[r²SCAN + SOC] rhombohedral Sb2S3 (space group R-3m) (remark: The undoped crystal's own electrons and holes change the coefficient by 10 μV/K or more up to 10¹⁸ per cm³ at 600 K and up to 10¹⁹ at 900 K, and the second set's often at heavier doping and lower temperature too. Those values hang on the gap, and on giving electrons and holes the same relaxation time. r2SCAN usually makes a gap too narrow. HSE06 gives these bands a gap of 0.70 eV): undoped Seebeck coefficient (a, 300 K) = -457 μV/K, undoped Seebeck coefficient (a, 600 K) = -187 μV/K, undoped Seebeck coefficient (a, 900 K) = -113 μV/K, undoped Seebeck coefficient (c, 300 K) = 562 μV/K, undoped Seebeck coefficient (c, 600 K) = 528 μV/K, undoped Seebeck coefficient (c, 900 K) = 474 μV/K
[r²SCAN + SOC] rhombohedral ordered GeTe0.875Se0.125 (space group R3m) (remark: The undoped crystal's own electrons and holes change the coefficient by 10 μV/K or more up to 10¹⁸ per cm³ at 600 K and up to 10¹⁹ at 900 K, and the second set's often at heavier doping and lower temperature too. Those values hang on the gap, and on giving electrons and holes the same relaxation time. r2SCAN usually makes a gap too narrow. HSE06 gives these bands a gap of 0.52 eV): undoped Seebeck coefficient (a, 300 K) = 422 μV/K, undoped Seebeck coefficient (a, 600 K) = 276 μV/K, undoped Seebeck coefficient (a, 900 K) = 182 μV/K, undoped Seebeck coefficient (c, 300 K) = -286 μV/K, undoped Seebeck coefficient (c, 600 K) = -112 μV/K, undoped Seebeck coefficient (c, 900 K) = -56 μV/K
[r²SCAN + SOC] rhombohedral CsPt2Se3 (space group R-3m) (remark: The undoped crystal's own electrons and holes change the coefficient by 10 μV/K or more up to 10¹⁹ per cm³ at 900 K, and the second set's often at heavier doping and lower temperature too. Those values, of which some even have their sign reversed, hang on the gap, and on giving electrons and holes the same relaxation time. r2SCAN usually makes a gap too narrow. HSE06 gives these bands a gap of 1.59 eV): undoped Seebeck coefficient (a, 600 K) = -663 μV/K, undoped Seebeck coefficient (a, 900 K) = -484 μV/K, undoped Seebeck coefficient (c, 600 K) = -642 μV/K, undoped Seebeck coefficient (c, 900 K) = -499 μV/K
[HSE06 + SOC] tetragonal ZrCuSiAs (space group P4/nmm): undoped Seebeck coefficient (600 K) = -13 μV/K, undoped Seebeck coefficient (900 K) = -17 μV/K
[HSE06 + SOC] Sc3OsC4 (space group C2/m): undoped Seebeck coefficient (third, 300 K) = 19 μV/K, undoped Seebeck coefficient (third, 600 K) = 33 μV/K, undoped Seebeck coefficient (third, 900 K) = 38 μV/K
[r²SCAN + SOC] 6H-ZnSe (space group P6_3mc): undoped Seebeck coefficient (a, 900 K) = -740 μV/K, undoped Seebeck coefficient (c, 900 K) = -776 μV/K
[r²SCAN + SOC] AlPSe2S2 (space group P222): undoped Seebeck coefficient (900 K) = 24 μV/K
[r²SCAN + SOC] orthorhombic Ag2GeS3 (space group Imm2) (remark: The undoped crystal's own electrons and holes change the coefficient by 10 μV/K or more up to 10¹⁹ per cm³ at 300 K, up to 10²⁰ at 600 K and up to 10²⁰ at 900 K, and the second set's often at heavier doping and lower temperature too. Those values, of which some even have their sign reversed, hang on the gap, and on giving electrons and holes the same relaxation time. r2SCAN usually makes a gap too narrow. HSE06 gives these bands a gap of 0.80 eV): undoped Seebeck coefficient (c, 300 K) = -227 μV/K, undoped Seebeck coefficient (c, 600 K) = -132 μV/K, undoped Seebeck coefficient (c, 900 K) = -94 μV/K
[HSE06 + SOC] orthorhombic ordered Sr0.5Ca1.5Sn (space group Pmc2_1): undoped Seebeck coefficient (a, 300 K) = -955 μV/K, undoped Seebeck coefficient (a, 600 K) = -533 μV/K, undoped Seebeck coefficient (a, 900 K) = -386 μV/K, undoped Seebeck coefficient (b, 300 K) = -420 μV/K, undoped Seebeck coefficient (b, 600 K) = -333 μV/K, undoped Seebeck coefficient (b, 900 K) = -288 μV/K
[r²SCAN + SOC] monoclinic Ca3Si2P4 (space group P2_1/c) (remark: The undoped crystal's own electrons and holes change the coefficient by 10 μV/K or more up to 10¹⁸ per cm³ at 900 K, and the second set's often at heavier doping and lower temperature too. Those values hang on the gap, and on giving electrons and holes the same relaxation time. r2SCAN usually makes a gap too narrow. HSE06 gives these bands a gap of 1.52 eV): undoped Seebeck coefficient (best conducting, 600 K) = -472 μV/K, undoped Seebeck coefficient (best conducting, 900 K) = -425 μV/K, undoped Seebeck coefficient (second, 600 K) = -362 μV/K, undoped Seebeck coefficient (second, 900 K) = -238 μV/K
[r²SCAN + SOC] monoclinic Ca2Bi2O2Se3 (space group C2/m) (remark: The undoped crystal's own electrons and holes change the coefficient by 10 μV/K or more up to 10¹⁸ per cm³ at 900 K, and the second set's often at heavier doping and lower temperature too. Those values hang on the gap, and on giving electrons and holes the same relaxation time. r2SCAN usually makes a gap too narrow. HSE06 gives these bands a gap of 0.97 eV): undoped Seebeck coefficient (600 K) = 144 μV/K, undoped Seebeck coefficient (900 K) = 139 μV/K
[r²SCAN + SOC] Sc2Pt3Si2 (space group Pbam) (remark: The undoped crystal's own electrons and holes change the coefficient by 10 μV/K or more up to 10²¹ per cm³ at 300 K, up to 10²¹ at 600 K and up to 10²¹ at 900 K, and the second set's often at heavier doping and lower temperature too. Those values hang on the overlap, and on giving electrons and holes the same relaxation time. HSE06 gives these bands no gap): undoped Seebeck coefficient (c, 300 K) = 6 μV/K, undoped Seebeck coefficient (c, 600 K) = 9 μV/K, undoped Seebeck coefficient (c, 900 K) = 6 μV/K
[HSE06 + SOC] monoclinic BaAg2GeSeS3 (space group Cm): undoped Seebeck coefficient (900 K) = -349 μV/K
[HSE06 + SOC] Ag2In2GeSe6 (space group Cc): undoped Seebeck coefficient (best conducting, 900 K) = -669 μV/K, undoped Seebeck coefficient (second, 900 K) = -635 μV/K, undoped Seebeck coefficient (third, 900 K) = -580 μV/K
[HSE06 + SOC] hexagonal Sr2Zn2Sb2O (space group P6_3/mmc): undoped Seebeck coefficient (600 K) = 7 μV/K, undoped Seebeck coefficient (900 K) = -64 μV/K
[r²SCAN + SOC] CaAgSb (space group Pnma) (remark: The undoped crystal's own electrons and holes change the coefficient by 10 μV/K or more up to 10¹⁸ per cm³ at 300 K, up to 10¹⁹ at 600 K and up to 10¹⁹ at 900 K, and the second set's often at heavier doping and lower temperature too. Those values hang on the gap, and on giving electrons and holes the same relaxation time. r2SCAN usually makes a gap too narrow. HSE06 gives these bands a gap of 0.33 eV): undoped Seebeck coefficient (c, 900 K) = -90 μV/K
[r²SCAN + SOC] rhombohedral AlGeSe (space group R-3m) (remark: The undoped crystal's own electrons and holes change the coefficient by 10 μV/K or more up to 10¹⁸ per cm³ at 900 K, and the second set's often at heavier doping and lower temperature too. Those values hang on the gap, and on giving electrons and holes the same relaxation time. r2SCAN usually makes a gap too narrow. HSE06 gives these bands a gap of 1.27 eV): undoped Seebeck coefficient (600 K) = 116 μV/K
[r²SCAN + SOC] monoclinic Nb2O3 (space group C2/c) (remark: The undoped crystal's own electrons and holes change the coefficient by 10 μV/K or more up to 10²¹ per cm³ at 300 K, up to 10²¹ at 600 K and up to 10²¹ at 900 K, and the second set's often at heavier doping and lower temperature too. Those values, of which some even have their sign reversed, hang on the overlap, and on giving electrons and holes the same relaxation time. r2SCAN can close a real gap. HSE06 gives these bands no gap): undoped Seebeck coefficient (best conducting, 300 K) = -12 μV/K, undoped Seebeck coefficient (best conducting, 600 K) = -24 μV/K, undoped Seebeck coefficient (best conducting, 900 K) = -32 μV/K, undoped Seebeck coefficient (second, 300 K) = 45 μV/K, undoped Seebeck coefficient (second, 600 K) = 75 μV/K, undoped Seebeck coefficient (second, 900 K) = 93 μV/K
[HSE06 + SOC] monoclinic Cu2HgSiTe2Se2 (space group C2): undoped Seebeck coefficient (600 K) = -341 μV/K, undoped Seebeck coefficient (900 K) = -262 μV/K
[HSE06] cubic TmRh3C (space group Pm-3m): undoped Seebeck coefficient (300 K) = -6 μV/K, undoped Seebeck coefficient (600 K) = -5 μV/K, undoped Seebeck coefficient (900 K) = 9 μV/K
[HSE06 + SOC] monoclinic CuPt2S4 (space group P2/m): undoped Seebeck coefficient (best conducting, 600 K) = 434 μV/K, undoped Seebeck coefficient (best conducting, 900 K) = 380 μV/K, undoped Seebeck coefficient (second, 600 K) = -740 μV/K, undoped Seebeck coefficient (second, 900 K) = -560 μV/K, undoped Seebeck coefficient (third, 600 K) = -655 μV/K, undoped Seebeck coefficient (third, 900 K) = -543 μV/K
[r²SCAN + SOC] La2N2Se (space group C2/c) (remark: The undoped crystal's own electrons and holes change the coefficient by 10 μV/K or more up to 10¹⁹ per cm³ at 900 K, and the second set's often at heavier doping and lower temperature too. Those values hang on the gap, and on giving electrons and holes the same relaxation time. r2SCAN usually makes a gap too narrow. HSE06 gives these bands a gap of 1.28 eV): undoped Seebeck coefficient (best conducting, 600 K) = 476 μV/K, undoped Seebeck coefficient (best conducting, 900 K) = 393 μV/K, undoped Seebeck coefficient (second, 600 K) = -522 μV/K, undoped Seebeck coefficient (second, 900 K) = -381 μV/K, undoped Seebeck coefficient (third, 600 K) = -496 μV/K, undoped Seebeck coefficient (third, 900 K) = -358 μV/K
[r²SCAN + SOC] monoclinic Sm4N2S3 (space group C2/m): undoped Seebeck coefficient (best conducting, 900 K) = -588 μV/K, undoped Seebeck coefficient (second, 900 K) = 982 μV/K, undoped Seebeck coefficient (third, 900 K) = -633 μV/K
[HSE06 + SOC] AgSnSbS4 (space group Imma): undoped Seebeck coefficient (c, 300 K) = -142 μV/K, undoped Seebeck coefficient (c, 600 K) = -110 μV/K, undoped Seebeck coefficient (c, 900 K) = -107 μV/K